Calculated properties

compound  space group  case  functional  remark  result
(NH4)4(UO2)2(C2O4)3(SCN)2·2H2O  P-1  -  r2SCAN+rVV10  -  cell volume per atom 10 A^3/atom
C14H14CuN4O6  P-1  -  r2SCAN+rVV10  -  magnetic moment on the copper atom 0.70 μ_B
La2O2(SO4)  C2/c  neutral O-site vacancy, at (0.09, 0.37, 0.79), Wyckoff 8f, μ_O at the O-rich limit  r2SCAN  -  E_f 3.0 eV
Ga2Te3  Cc  Ga self-interstitial  r2SCAN+rVV10 with HSE06 band edges  -  (3+/+) charge transition level above the VBM 0.31 eV; (3+/+) charge transition level below the CBM 1.04 eV; (+/0) charge transition level above the VBM 1.33 eV; (+/0) charge transition level below the CBM 0.02 eV; (0/-) charge transition level above the VBM 1.34 eV; (0/-) charge transition level below the CBM 0.01 eV
rhombohedral Ga2O3(01-12)/orthorhombic Ba2ZnBi2(010) stack  -  -  r2SCAN+rVV10 with HSE06 band edges  -  valence band offset ΔEv (positive if lower in the substrate) -4.05 eV; conduction band offset ΔEc (positive if lower in the substrate) 0.551 eV
Cu2ZnSnS4  Pmn21  -  r2SCAN + SOC  The undoped crystal's own electrons and holes change the coefficient by 10 μV/K or more up to 10¹⁹ per cm³ at 600 K and up to 10²⁰ at 900 K, and the second set's often at heavier doping and lower temperature too. Those values, of which some even have their sign reversed, hang on the gap, and on giving electrons and holes the same relaxation time. r2SCAN usually makes a gap too narrow. HSE06 gives these bands a gap of 1.22 eV  intrinsic Seebeck coefficient at 300 K with DOS scattering -643 μV/K; intrinsic Seebeck coefficient at 600 K with DOS scattering -314 μV/K; intrinsic Seebeck coefficient at 900 K with DOS scattering -206 μV/K
Ti2V3Cr  R-3m  -  r2SCAN  -  absorption cross section per unit volume of a small sphere in water from 400 to 700 nm 11 μm²/μm³; absorption cross section per unit volume of a small sphere in water from 700 to 1350 nm 3.5 μm²/μm³
trigonal Ta2C(10-10)/cubic RuSi(100)  -  -  r2SCAN+rVV10  this method failed a lab check: work of separation  W_sep 4.77 J m-2
La7Zr  Fm-3m  -  r2SCAN  -  PDOS(EF) of lanthanum 5d orbitals per eV per atom of La 1.20; PDOS(EF) of lanthanum 4f orbitals per eV per atom of La 0.15; PDOS(EF) of zirconium 4d orbitals per eV per atom of Zr 2.18
CaLaCuGe  F-43m  -  r2SCAN  -  PDOS(EF) of calcium 3d orbitals per eV per atom of Ca 0.16; PDOS(EF) of lanthanum 5d orbitals per eV per atom of La 0.44; PDOS(EF) of lanthanum 4f orbitals per eV per atom of La 0.085; PDOS(EF) of copper 3d orbitals per eV per atom of Cu 0.027; PDOS(EF) of germanium 4s orbitals per eV per atom of Ge 0.028; PDOS(EF) of germanium 4p orbitals per eV per atom of Ge 0.14
LiBaAs  P-6m2  -  r2SCAN + SOC  The undoped crystal's own electrons and holes change the coefficient by 10 μV/K or more up to 10¹⁸ per cm³ at 900 K, and the second set's often at heavier doping and lower temperature too. Those values hang on the gap, and on giving electrons and holes the same relaxation time. r2SCAN usually makes a gap too narrow. HSE06 gives these bands a gap of 1.20 eV  intrinsic Seebeck coefficient at 600 K with DOS scattering -523 μV/K; intrinsic Seebeck coefficient at 900 K with DOS scattering -293 μV/K
Cr3W5  Im-3m  -  HSE06  -  calculated VBM–CBM gap 0.0 eV